KOH in P21/c by r2SCAN+rVV10 -> calculated smallest valence-to-conduction band separation at the same k-point 4.62 eV
YAgF4 in P4/mmm, no. 123 by DFT-r2SCAN -> calculated smallest valence-to-conduction band separation at the same k-point 3.20 eV
Mg3Y3CuSi2 in P-62m, no. 189 by DFT (LDA) (remark: doubtful: it includes the strain energy of another functional's geometry) -> formation enthalpy -0.55 eV/atom
ordered Ge0.5Si0.5O2 in Cmmm, no. 65 by rigid-ion Morse (force field) -> average volume per atom 8.9 Å³/atom
chalcopyrite silver indium ditelluride, (110) slab, outermost layer AgInTe2, subsurface AgInTe2, from the bulk band edges by r2SCAN+rVV10 -> valence band maximum below the vacuum level 5.17 eV
filled skutterudite PrRu4Sb12, Ru 3d, reference: ruthenium, in space group 194 by DFT-r2SCAN -> XPS binding energy referenced to EF 278.81 eV, core-electron binding energy shift (ΔCEBE) -1.19 eV, initial-state contribution to the binding energy shift -1.43 eV, final-state screening contribution to the chemical shift 0.24 eV
MgPd4Pt4 in I4/mmm, no. 139 by DFT-r2SCAN (remark: metallic, and in good metals electrons carry most of the heat) -> K/μ 2.88, speed of sound (longitudinal) 4.43 km/s, transverse sound velocity 2.16 km/s, average acoustic velocity 2.43 km/s, θD 292 K, minimum phonon thermal conductivity 0.80 W/mK
LuY7O12 in I212121, no. 24 by DFT-r2SCAN -> elastic constant C11 225 GPa, elastic constant C12 114 GPa, elastic constant C13 114 GPa, elastic constant C22 226 GPa, elastic constant C23 114 GPa, elastic constant C33 226 GPa
NiPt2Sn4 in C2/m, no. 12 by DFT-r2SCAN -> zz component of the Ni electric-field-gradient tensor in its principal axis system -3.73 ×10²¹ V/m², Ni-site field-gradient asymmetry parameter 0.31, Ni quadrupolar coupling magnitude 14.6 MHz, highest-frequency Ni NQR line 7.42 MHz
RaCoO3 in P63/mmc, no. 194 by r2SCAN+U -> mean Bader effective charge QB of Ra 1.68 e, mean Bader effective charge QB of Co 1.61 e, mean Bader effective charge QB of O -1.10 e
RhPt in R-3m by DFT-r2SCAN -> zz component of the Rh electric-field-gradient tensor in its principal axis system 1.40 ×10²¹ V/m², Rh-site field-gradient asymmetry parameter 0.00
Al2BP3, (100) film, about 7 Å thick (on the ordered crystal's own axes), with Sb for the outermost P by DFT (LDA) -> valence band maximum below the vacuum level 5.10 eV
Ca4BiSbS in I4mm, no. 107 by r2SCAN with spin–orbit coupling (remark: The undoped crystal's own electrons and holes change the coefficient by 10 μV/K or more up to 10¹⁸ per cm³ at 900 K, and the second set's often at heavier doping and lower temperature too. Those values hang on the gap, and on giving electrons and holes the same relaxation time. r2SCAN usually makes a gap too narrow) -> intrinsic a-axis conductivity per unit relaxation time (σa/τ) at T = 600 K 0.0010 ×10¹⁸ per Ω m s, intrinsic a-axis conductivity per unit relaxation time (σa/τ) at T = 900 K 0.031 ×10¹⁸ per Ω m s, intrinsic σ/τ along c at 600 K 0.00094 ×10¹⁸ per Ω m s, intrinsic σ/τ along c at 900 K 0.025 ×10¹⁸ per Ω m s
Ti4AgGa5 in P4/mmm, no. 123 by DFT-r2SCAN -> imaginary part of the interband dielectric function at 3 eV 16, imaginary part of the interband dielectric function at 5 eV 12
CaYIr in C2/m, no. 12 by DFT-r2SCAN -> orbital-resolved DOS at EF for Ca 3d (eV⁻¹ per Ca atom) 0.29, orbital-resolved DOS at EF for Y 4d (eV⁻¹ per Y atom) 0.76, orbital-resolved DOS at EF for Ir 5d (eV⁻¹ per Ir atom) 0.29
Ta4Nb4W in I4/mmm, no. 139 by DFT-r2SCAN -> zz component of the Ta electric-field-gradient tensor in its principal axis system 7.63 ×10²¹ V/m², Ta-site field-gradient asymmetry parameter 0.71, Ta quadrupolar coupling magnitude 585 MHz, highest-frequency Ta NQR line 119 MHz, zz component of the Nb electric-field-gradient tensor in its principal axis system -0.96 ×10²¹ V/m², Nb-site field-gradient asymmetry parameter 0.39
Zr3PdIn4 in P4/mmm by DFT-r2SCAN -> absorptive part ε2 of the interband dielectric function averaged from 800 to 2500 nm 32
Rb3Mn2Cl4F3 in Imm2 by r2SCAN+U -> mean Bader basin volume V_Bader of Rb 26.5 Å³, mean Bader basin volume V_Bader of Mn 10.9 Å³, mean Bader basin volume V_Bader of Cl 31.6 Å³, mean Bader basin volume V_Bader of F 16.5 Å³
Pd3Ag3Au2 in Pmmm, no. 47 by DFT-r2SCAN -> elastic constant C44 62.9 GPa, elastic constant C55 65.3 GPa, elastic constant C66 46.0 GPa
Rb3La2DySe6 in C2/m, no. 12 by r2SCAN+rVV10 (remark: 4f levels left out) -> energy above the ground-state hull 6 meV atom⁻¹, mass density 5.00 g/cm3
Al2WO6 in P42/mnm, no. 136, for T = 600 K by DFT-r2SCAN -> κL 6.3 W/mK, monoisotopic lattice thermal conductivity 6.3 W/mK, lattice thermal conductivity at a grain size of 100 nm 4.8 W/mK, lattice thermal diffusivity (D_lat) 1.6 mm²/s, CV/V 3.86 MJ/(m³ K), Cv-weighted anharmonic phonon linewidth as % of frequency 3.5
Cr2RhN in R3m, no. 160 by DFT-r2SCAN -> largest magnetic moment from the spin density integrated over an atomic sphere 2.25 μ_B
Pd5Zn2Al in Pbam, no. 55 by DFT-r2SCAN -> unscreened Drude plasma energy 4.46 eV, smallest principal Drude plasma energy ħω_p 4.22 eV, negative of the ratio of the real to the imaginary part of the permittivity at 633 nm 0.61, fraction of incident sunlight absorbed by an opaque specimen 34 %, VLT (10 nm film) 27 %, hyperbolic bandwidth 0.00 eV
LaRu2SiAs in I4mm, no. 107, at 6 GPa by DFT-HSE06 (remark: without LO-TO splitting) -> highest Γ-point phonon frequency 394 1/cm